Crystal, Space group, Case, Functional, Remark, Result
LaCo, R-3m, -, r2SCAN+rVV10, -, density 6.52 g/cm³
Ga4AlSb5, R3m, -, r2SCAN+rVV10 and r2SCAN, -, electron Frohlich coupling 0.024; electron polaron binding 0.73 meV; electron polaron mass 0.043 m_e; hole Frohlich coupling 0.064; hole polaron binding 1.9 meV; hole polaron mass 0.31 m_e
Ba2GaBiO6, Fm-3m, -, HSE, doubtful, hole mass (harmonic mean over directions) 1.008 m_e
WMoSeS3, P3m1, -, r2SCAN + SOC, "The undoped crystal's own electrons and holes change the coefficient by 10 μV/K or more up to 10¹⁹ per cm³ at 900 K, and the second set's often at heavier doping and lower temperature too. Those values hang on the gap, and on giving electrons and holes the same relaxation time. r2SCAN usually makes a gap too narrow. HSE06 gives these bands a gap of 1.08 eV", undoped Seebeck coefficient with scattering by density of states (600 K) -72 μV/K; undoped Seebeck coefficient with scattering by density of states (900 K) -64 μV/K
NaTlP2O7, P-1, -, r²SCAN, -, energy above hull 0.0 meV/atom; cohesive energy 4.79 eV/atom; density 4.82 g/cm³; formation energy with spin-orbit coupling -2.067 eV/atom
CsMo3S3, P63/m, electrons, r2SCAN + SOC, "The undoped crystal's own electrons and holes change the coefficient by 10 μV/K or more up to 10²⁰ per cm³ at 300 K, up to 10²⁰ at 600 K and up to 10²⁰ at 900 K, and the second set's often at heavier doping and lower temperature too. Those values hang on the gap, and on giving electrons and holes the same relaxation time. r2SCAN usually makes a gap too narrow. HSE06 gives these bands a gap of 0.02 eV", highest power factor over relaxation time (600 K) 4.5 ×10¹⁰ W/(m K² s); highest power factor over relaxation time (900 K) 2.7 ×10¹⁰ W/(m K² s)
Sr2FeGe2O7, P2_12_12, -, r2SCAN+U, -, highest phonon frequency 859 cm-1; highest longitudinal phonon frequency at gamma 859 cm-1
Sr(SH)2·2H2O, C2/m, -, r2SCAN+rVV10, -, hole mass (at 2° from a) 1.9 m_e; hole mass (along b) 2.2 m_e; hole mass (at 2° from the normal to the ab plane) 7.6 m_e
CdZnSn2Sb4, P-42c, -, r2SCAN+rVV10, -, energy of formation -0.06 eV/atom
HfCo3Zn2, P4/mmm, -, r²SCAN, doubtful, energy of formation -0.07 eV/atom
Co2AsP, P21/m, -, r²SCAN, -, field gradient Vzz (As) 11.0 ×10²¹ V/m²; field gradient's asymmetry (As) 0.66; quadrupole coupling size (As) 82.4 MHz; highest NQR line (As) 44.1 MHz; field gradient Vzz (P) 4.15 ×10²¹ V/m²; field gradient's asymmetry (P) 0.91
Sr2YbPaO6, R-3m, -, r²SCAN, -, energy above hull 102 meV/atom; cohesive energy 6.32 eV/atom; density 6.88 g/cm³; formation energy with spin-orbit coupling -3.443 eV/atom
CoCrF5, Immm, "(010) face, F termination above CoCrF3, from the bulk band edges", r2SCAN+U, -, surface ionization energy 7.34 eV
BiCuSF2, Cmcm, -, r2SCAN shifted to the HSE06 gap, -, onset of direct absorption at 1 per μm 3.11 eV; calculated onset above band gap 0.28 eV; onset of direct absorption at 10 per μm 3.60 eV; direct absorption at 589 nm 0.00 per μm; efficiency of an ideal solar cell 0.5 μm thick by direct absorption 3.0 %
RbOH, Cmc2_1, electron transport, HSE06 + SOC, -, highest power factor over relaxation time (300 K) 2.7 ×10¹⁰ W/(m K² s); highest power factor over relaxation time (600 K) 7.4 ×10¹⁰ W/(m K² s); highest power factor over relaxation time (900 K) 13 ×10¹⁰ W/(m K² s)
CaAgAu2Ga2, P-3m1, -, r²SCAN, -, unscreened plasma energy of free electrons 6.44 eV; least unscreened plasma energy over polarisations 5.14 eV; lowest plasmon 11.70 eV; plasmonic quality −ε1/ε2 at 633 nm 0.51; sunlight absorbed by an opaque piece 31 %; daylight through a 10 nm film 28 %
MgS, R3m, -, r²SCAN, -, "electrons per atom (filled shells, S 3p) 5.5; band centre from the valence band top (filled shells, S 3p) -1.32 eV"
Zr2TiPt4Si4, Immm, -1.2% uniaxial deformation along [010], GGA-PBEsol, -, "density of states within about 0.4 eV of the Fermi level 0.391 states/eV per atom; energy relative to the unstrained cell 1.726 meV/atom; uniaxial stress, positive in tension -2.920 GPa"
Rh2CuAl3, P4/mmm, -, SCAN, doubtful: it includes the strain energy of another functional's geometry, energy of formation -0.99 eV/atom
Pt2Pd5Al, Pbam, -, rVV10, -, density of states within about 0.4 eV of the Fermi level 1.050 states/eV per atom
Ag3SbF12, P-1, -, r²SCAN, without LO-TO splitting, top optical phonon 672 cm-1
RbPu2F7, Cmmm, -, r2SCAN shifted to the HSE06 gap, -, onset of direct absorption at 1 per μm 4.04 eV; calculated onset above band gap 0.31 eV; onset of direct absorption at 10 per μm 6.66 eV; direct absorption at 589 nm 0.00 per μm; efficiency of an ideal solar cell 0.5 μm thick by direct absorption 0.1 %
Ca6Sb2AsP, P2_1/c, -, r2SCAN+rVV10, -, energy above hull 13 meV/atom; cohesive energy 3.83 eV/atom; density 3.16 g/cm³; formation energy with spin-orbit coupling -1.282 eV/atom
LaAuSi, P-6m2, -, r²SCAN, -, states at the Fermi level per eV per atom of its element (La 5d) 1.14; states at the Fermi level per eV per atom of its element (La 4f) 0.077; states at the Fermi level per eV per atom of its element (Au 5d) 0.077; states at the Fermi level per eV per atom of its element (Si 3p) 0.42
SrZn2Pd3, P6/mmm, -, GGA-PBEsol, doubtful: the cell and its end members may not have kept one structure, energy of mixing from SrZn5 and SrPd5 in the P6/mmm structure -345.3 meV/atom
Hg2ZnS3, P2_12_12_1, -, r2SCAN+rVV10, -, volume 23.1 Å³/atom
CaIn2, P63/mmc, electrons, HSE06 + SOC, -, Seebeck coefficient at 300 K (doping 1e+18 per cm³) -12 μV/K; Seebeck coefficient at 300 K (doping 1e+19 per cm³) -12 μV/K; Seebeck coefficient at 300 K (doping 1e+20 per cm³) -13 μV/K; Seebeck coefficient at 300 K (doping 1e+21 per cm³) -19 μV/K
Y2ScAlS6, R3, -, r²SCAN, -, gap slope with pressure 0.6 meV/GPa; calculated gap slope with log volume -0.05 eV; calculated least direct gap slope with log volume -1.04 eV; hydrostatic bulk modulus 77.1 GPa
Gd2Si2O7, P2_1/c, -, r2SCAN and HSE06, -, highest polar longitudinal frequency 1061 cm-1
La3Ir2Al4, C2/m, -, r²SCAN, -, energy of formation -0.71 eV/atom
Tl2Cu(SO4)2·6H2O, P2_1/c, -, r²SCAN, -, shear modulus 9.4 GPa; Young's modulus 25.4 GPa; Poisson ratio 0.35; density 3.79 g/cm³; hydrostatic bulk modulus 27.2 GPa; universal anisotropy index 0.86
"AlxGa1−xAs (x = 0.75)/AlxGa1−xAs (x = 0.4375) heterojunction, strained to GaAs (001)", -, -, HSE06 + SOC, -, electron barrier from the first layer into the second 0.138 eV; hole barrier from the first layer into the second -0.183 eV; calculated first layer's gap 1.961 eV; calculated second layer's gap 1.916 eV